Computed values

formula; symmetry; theory; result
hexagonal Ni3Ta; P6_3/mmc; EAM (force field); "unit-cell volume 95.06 Å³; number of atoms in the cell 8"
Tl2Ga2AlAs5; I-4m2; DFT (r2SCAN); "unit-cell volume 513.2 Å³; number of atoms in the cell 20"
MgZr5ScSn; Amm2; DFT-PBEsol; "volume of the unit cell (Z = 2) 346.5 Å³; volume per atom 21.65 Å³"
monoclinic Sc4Fe2Si3Ge; Cm; DFT-PBEsol; "unit cell volume 316.7 Å³; number of formula units Z 2"
monoclinic PdCuP2O7; C2; DFT (r2SCAN); "cell volume 264.0 Å³; number of atoms in the cell 22"
Eu2ScSbO6; Fm-3m; DFT (r2SCAN); unit cell volume (Z = 4) 523.6 Å³
triclinic PbZrCaO5; P-1; SevenNet-0 (machine-learned potential); unit cell volume (16 atoms) 234.4 Å³
tetragonal PdRh2Co; I-4m2; DFT-PBEsol; "volume of the conventional unit cell 105.1 Å³; number of atoms in the cell 8"